DFT results

crystal; space group; functional; result
tetragonal Na4Pd3Ge4; P4/mnc; r2SCAN+rVV10; unit cell volume (22 atoms) 422.4 Å³
rhombohedral Hg3Zn4Se7; R3; HSE06; conventional cell volume (hexagonal axes, 42 atoms) 1077 Å³
hexagonal WMoSi2; P-6m2; LDA; "conventional cell volume 57.38 Å³; number of formula units Z 1; volume per atom 14.34 Å³"
cubic TiAuGa; F-43m; r2SCANh; conventional cell volume (12 atoms) 219.7 Å³
tetragonal CsZr2N3; I4/mmm; PBE; unit cell volume (Z = 2) 200.3 Å³
K2CaGeO4; I-4; vdW-DF-C09; "unit cell volume (16 atoms) 271.3 Å³; volume per atom 16.96 Å³"
SiC; P-6m2; r2SCAN; "unit cell volume (12 atoms) 126.5 Å³; volume per atom 10.54 Å³"
cubic PtSbSe; P213; r2SCAN; "unit cell volume (Z = 4) 260.9 Å³; volume per atom 21.74 Å³"